Calculated properties

| compound | space group | method | remark | result |
|---|---|---|---|---|
| α-iron sesquioxide | R-3c, rhombohedral | GGA-PBEsol | doubtful | unit cell volume (hexagonal axes, 30 atoms) 257.0 Å³ |
| BiZnTi | I4/mmm, tetragonal | HSE | - | volume of the conventional unit cell (Z = 4) 244.3 Å³ |
| ScGa2Al | P-3m1 | r²SCAN | - | unit cell volume 202.1 Å³; number of formula units Z 3; volume per atom 16.84 Å³ |
| BiFr5H2 | I4/mcm, tetragonal | r2SCAN+rVV10 | - | conventional cell volume (32 atoms) 1410 Å³ |
| Ni2RuTiSi8 | P2/m, monoclinic | PET-OMat-S (machine-learned potential) | - | unit cell volume 174.6 Å³; number of formula units Z 1 |
| SrLiNaGeO4 | I-4, tetragonal | HSE | - | unit cell volume 202.4 Å³; number of atoms in the cell 16 |
| EuCsS2 | R-3m, rhombohedral | GGA-PBEsol | - | unit cell volume (hexagonal axes) 353.0 Å³; number of atoms in the cell 12 |
| CaTe2Br | Cmcm, orthorhombic | LDA | - | cell volume V (16 atoms) 445.3 Å³; volume per atom 27.83 Å³ |
| Fe2ZrSi2 | I4/mmm, tetragonal | r²SCAN | - | volume of the unit cell (10 atoms) 142.7 Å³ |
| Ni9Fe2Mo | P4/mmm, tetragonal | r²SCAN | - | cell volume (Z = 1) 133.3 Å³ |
| indium(III) antimonide | - | GGA-PBEsol | - | volume of the conventional unit cell 277.4 Å³; number of formula units Z 4 |
| AgLa2C3O9F | P-6m2 | r²SCAN | - | cell volume V (16 atoms) 198.6 Å³; volume per atom 12.41 Å³ |
| Ru7Pt | P-6m2 | MACE-MPA-0 (machine-learned potential) | - | unit cell volume (8 atoms) 112.5 Å³; volume per atom 14.07 Å³ |
| zinc peroxide | Pa-3, cubic | r²SCAN | - | unit cell volume (Z = 4) 115.7 Å³ |
| Hg3SeTe2 | P-3m1, trigonal | GGA-PBE | - | unit cell volume (6 atoms) 166.3 Å³ |
| B5N2Sb3 | Cm, monoclinic | GGA-PBEsol | - | unit cell volume (Z = 2) 253.3 Å³ |